Simulation summary

Compound & Symmetry & Case & Method & Result \\
\hline
C5H6ClN3O3 & P21/c & - & DFT-HSE06 & calculated lowest direct bandgap 3.76 eV; calculated band gap in the presence of spin-orbit coupling 3.69 eV \\
ZnSc2Te4 & Fd-3m & - & DFT-HSE06 & calculated lowest direct bandgap 0.19 eV; calculated band gap in the presence of spin-orbit coupling 0.00 eV \\
MgLi6Cl8 Suzuki phase & - & - & DFT-HSE06 & calculated lowest direct bandgap 7.50 eV; calculated band gap in the presence of spin-orbit coupling 7.46 eV \\
NaFe2HP2O8 & P-1 & - & DFT-HSE06 & calculated lowest direct bandgap 3.83 eV \\
AgSO4 & Pnma & - & DFT-HSE06 & calculated lowest direct bandgap 1.81 eV \\
IrSnGaPtS2 & P21 & - & DFT-HSE06 & calculated lowest direct bandgap 1.31 eV; density 9.85 g/cc; energy relative to the most stable decomposition products 126 meV atom⁻¹ \\
SnSbO2Cl & I4mm & - & HSE06+D3 & calculated lowest direct bandgap 2.18 eV; calculated band gap in the presence of spin-orbit coupling 2.07 eV; density 6.03 g/cc; energy relative to the most stable decomposition products 93 meV atom⁻¹ \\
CuBiCaSe3 & P21/m & - & DFT-HSE06 & calculated lowest direct bandgap 1.70 eV; calculated band gap in the presence of spin-orbit coupling 0.96 eV; calculated direct band gap with SOC 0.97 eV \\
InBa2SbSe5 & Cmc21 & based on the r²SCAN-rVV10 crystal structure & DD-RSH-CAM with spin-orbit coupling & calculated lowest direct bandgap 2.23 eV \\
UMnLi2Te4 & P2/m & - & DFT-HSE06 & calculated lowest direct bandgap 1.08 eV \\
AgPN2 & I-42d & - & r²SCANh & calculated lowest direct bandgap 3.96 eV; density 6.32 g/cc; energy relative to the most stable decomposition products 102 meV atom⁻¹ \\
Al2MgSiN4 & I-42m & - & r²SCANh & calculated lowest direct bandgap 4.74 eV; density 3.23 g/cc; energy relative to the most stable decomposition products 45 meV atom⁻¹ \\
CsBa3(CN2)(N3)F4 & P-42m & - & DFT-HSE06 & calculated lowest direct bandgap 4.11 eV \\
Ba3MgW2O9 & C2 & - & r²SCAN+U & calculated lowest direct bandgap 0.97 eV; calculated band gap in the presence of spin-orbit coupling 0.89 eV \\
FeK3Te2O9 & P-3m1 & - & DFT-HSE06 & calculated lowest direct bandgap 0.93 eV \\
MnCs3S3 & Cmce & - & r²SCAN+rVV10 & calculated lowest direct bandgap 0.48 eV \\